DFT results

r2SCAN+rVV10 predicts that CrOF [P-3] has a unit cell volume of 191.3 Å³ and a number of atoms in the cell of 18. DFT-r2SCAN gives C40 WAl2 a unit cell volume (Z = 3) of 136.7 Å³ and a volume per atom of 15.19 Å³. DFT-PBEsol predicts that diamond-cubic germanium has a unit cell volume of 184.0 Å³ and a number of atoms in the cell of 8. DFT-r2SCAN predicts that SrPtIn6 [P4/mmm] has a unit cell volume (8 atoms) of 207.0 Å³. DFT-PBEsol predicts that C15 GdRh2 has a unit cell volume of 415.4 Å³ and a number of atoms in the cell of 24. DFT-HSE06 predicts that SrNiPdGeSi [Pma2] has a unit cell volume (20 atoms) of 356.8 Å³. PET-OMat-S (machine-learned potential) predicts that SrPb4Se2S3 [Immm] has a unit cell volume (20 atoms) of 570.5 Å³. DFT-r2SCAN predicts that ScZr2S [P42/n] has a unit cell volume (Z = 8) of 617.0 Å³ and a volume per atom of 19.28 Å³. MACE-MPA-0+D3(BJ) (machine-learned potential) gives Cs6Ag3AuI2 [I4mm] a unit cell volume (24 atoms) of 1029 Å³. DFT-r2SCAN predicts that Os2Be2Si [I4/mmm] has a unit cell volume of 114.1 Å³ and a number of formula units Z of 2. DFT-r2SCAN predicts that Sc3Ni [Immm] has a unit cell volume of 160.2 Å³ and a number of atoms in the cell of 8. SevenNet-0 (machine-learned potential) predicts that KScHf2O6 [Amm2] has a unit cell volume (Z = 2) of 280.3 Å³. SevenNet-l3i5 (machine-learned potential) gives Zr6CN5 [C2/m] a unit cell volume (Z = 2) of 299.0 Å³ and a volume per atom of 12.46 Å³. DFT-HSE06 gives MnCo5 [P-62m] (remark: doubtful: it relaxed to a cell whose proportions differ from the given one's by over 8%) a unit cell volume (Z = 1) of 76.00 Å³. r2SCAN+rVV10 gives Rb2Sc2Sb2O [I4/mmm] a unit cell volume (14 atoms) of 381.5 Å³. PET-OMAD-S (machine-learned potential) predicts that Sc5GaN6 [C2/m] has a unit cell volume (24 atoms) of 260.9 Å³ and a volume per atom of 10.87 Å³. DFT-r2SCAN gives thulium borate [Ama2] a unit cell volume (20 atoms) of 226.2 Å³ and a volume per atom of 11.31 Å³. SevenNet-l3i5 (machine-learned potential) predicts that ruthenium(IV) oxide [P42/mnm] has a unit cell volume of 64.81 Å³ and a number of formula units Z of 2. DFT-HSE06 gives Ta4Mo3 [I4/mmm] a unit cell volume (14 atoms) of 234.3 Å³ and a volume per atom of 16.74 Å³. GFN1-xTB (tight binding) predicts that AlB3N2As2 [P3m1] has a unit cell volume (8 atoms) of 88.25 Å³ and a volume per atom of 11.03 Å³. DFT-PBE predicts that gallium(III) arsenide [R-3m] has a unit cell volume (hexagonal axes) of 294.6 Å³ and a number of atoms in the cell of 12. r2SCAN+rVV10 gives BiSb2Se3 [P-3m1] a unit cell volume (Z = 2) of 345.5 Å³. DFT-PBEsol gives HfNb2MoAs4 [Pmm2] a unit cell volume (8 atoms) of 138.0 Å³. SOGGA predicts that SrLu2S4 [Fd-3m] has a unit cell volume (56 atoms) of 1472 Å³.